Computed values

[r²SCAN+rVV10] tetragonal AgAlS2(110) grown on chalcopyrite MgGeP2(110) (remark: not checked against measurements): Ev(AgAlS2) - Ev(MgGeP2) = -0.63 eV, Ec(AgAlS2) - Ec(MgGeP2) = 0.21 eV
[phonons alone in r²SCAN, at 300 K] HfVB4 (P6/mmm): r2SCAN electron mean free path at 300 K = 11.5 nm
[r²SCAN] Na4Pb (I4/m): mean atoms-in-molecules (AIM) charge on Na = 0.70 e, mean atoms-in-molecules (AIM) charge on Pb = -2.81 e
[HSE06] C8H24Cl2CuN4O8 (P-1): calculated smallest direct gap = 4.96 eV
[HSE06] La2CuFeO6 (R-3): calculated smallest direct gap = 1.62 eV
[a dielectric-dependent hybrid with spin–orbit coupling] SrZrO3/BaZrO3 on LaInO3(001) (remark: this method failed a lab check: barrier for electrons): Ec(BaZrO3) - Ec(SrZrO3) = -0.515 eV
[r²SCAN] Cd3ZnO4 (P-43m): phonon free energy at 50 K = 49 meV/atom, phonon free energy at 100 K = 46 meV/atom, phonon free energy at 200 K = 30 meV/atom, phonon free energy at 298 K = 6 meV/atom, phonon free energy at 600 K = -108 meV/atom, phonon free energy at 1000 K = -316 meV/atom
[PET-MAD-S 1.6 (machine-learned potential)] Cd2Zn5Te7 (R3m): compression modulus = 44 GPa
[r²SCAN] Ca3Mg2Sn4 (C2/m): elastic tensor component C46 = -0.3 GPa
[GGA-PBEsol] Ag5Te2Se (C2/c), ε_biax = -1.2% in the (001) plane: calculated energy band gap = 0.0 eV
[r²SCAN] RhF3 (Fd-3m): Fröhlich polaron constant α of conduction electrons = 1.36, e⁻ polaron binding energy = 95 meV, polaronic electron mass = 4.1 m_e, hole Fröhlich parameter αh = 1.81, E_bind of the hole polaron = 126 meV, average LO phonon energy = 68 meV
[r²SCAN] amorphous LaO (atomic ratio La:O = 40:60), Al at the La position, EF = E_VBM, μ_Al = E(fcc Al), μ_La = E(dhcp La), energies per atom, average over sites (remark: the same calculation in HSE06 failed its lab check; a learned potential made the glass): ΔEf (charge state +1) = 0.77 eV, ΔEf (charge state 0) = 0.87 eV, ΔEf (charge state -1) = 4.18 eV
[r²SCAN+rVV10] C14H10HgN6S2 (C2/c): maximum phonon frequency = 3221 cm⁻¹, arithmetic mean of the phonon frequencies = 991 cm⁻¹, Debye temperature from the first moment of the phonon density of states = 1901 K, largest frequency gap in the phonon band structure = 921 cm⁻¹, ZPE = 184.3 meV/atom, constant-volume specific heat (Cv, 298 K) = 0.682 J/g·K
[SevenNet-l3i5 (machine-learned potential)] BaSrIr2O6 (P3m1): volume = 15 Å3/atom
[r²SCAN] Ta5Tc4Os (P4/mmm): CIELAB lightness = 82, CIE 1976 a* coordinate = -2, color parameter b* = 2, chroma C* = 3
[PBEsol+DMFT] Lu2PdAg (P4/mmm): highest long-lived on-site d-electron moment in the paramagnetic (PM) phase = 0.010 Bohr magnetons, max. instantaneous d moment = 0.769 Bohr magnetons, quasiparticle mass enhancement = 1.004
[HSE06] Ba2LaPd4Sn3 (C222): D(E) averaged from about 0.4 eV below to about 0.4 eV above EF = 0.479 states/eV per atom
[r²SCAN with spin–orbit coupling] Ag2GeO3 (P212121), holes (remark: The undoped crystal's own electrons and holes change the coefficient by 10 μV/K or more up to 10¹⁹ per cm³ at 600 K and up to 10²⁰ at 900 K, and the second set's often at heavier doping and lower temperature too. Those values, of which some even have their sign reversed, hang on the gap, and on giving electrons and holes the same relaxation time. r2SCAN usually makes a gap too narrow. HSE06 gives these bands a gap of 1.29 eV): peak thermoelectric power factor per relaxation time at 300 K = 7.0 ×10¹⁰ W/(m K² s), peak thermoelectric power factor per relaxation time at 600 K = 12 ×10¹⁰ W/(m K² s), peak thermoelectric power factor per relaxation time at 900 K = 15 ×10¹⁰ W/(m K² s)
[r²SCAN+rVV10 with HSE06 band edges] monoclinic Mg3P2O8(011) grown on tetragonal BaTiO3(210): Ev(Mg3P2O8) - Ev(BaTiO3) = -2.48 eV, Ec(Mg3P2O8) - Ec(BaTiO3) = 1.48 eV
[r²SCAN+rVV10] amorphous titanium niobium hafnium oxide (Nb/(Ti+Nb+Hf) = 0.4, Hf/(Ti+Nb+Hf) = 0.06) (remark: a learned potential made the glass): gravimetric density = 4.550 g/cm³, E = 104.265 GPa, cation coordination number (mean) = 5.758, average bond length = 1.966 angstrom, ΔEf = -3.118 eV per atom
[r²SCAN+U] SrCoRhO6 (P1): CBM effective mass = 23.00 m_e
[r²SCAN] FrCr3S5 (C2/m): avg. Bader vol. (Fr) = 35.3 Å^3, avg. Bader vol. (Cr) = 9.8 Å^3, avg. Bader vol. (S) = 24.1 Å^3
[r²SCAN with HSE06 band edges] α-trilithium borate, Zn at the Li position, 4e (0.22, 0.02, 0.89), under optimal growth conditions for forming this defect: ΔHf (EF = E_VBM + Eg/2) = 1.18 eV
[r²SCAN] FeCoNiGa (F-43m): Fe 3d PDOS per atom integrated over occupied states = 6.6, centre of gravity of the occupied Fe 3d states with respect to the Fermi energy = -3.80 eV, Co 3d PDOS per atom integrated over occupied states = 7.8, centre of gravity of the occupied Co 3d states with respect to the Fermi energy = -2.91 eV, Ni 3d PDOS per atom integrated over occupied states = 8.8, centre of gravity of the occupied Ni 3d states with respect to the Fermi energy = -2.76 eV